DFT results

formula; space group; functional; computed bandgap [eV]
CuIn2AsTe2; F222; HSE06; 0.59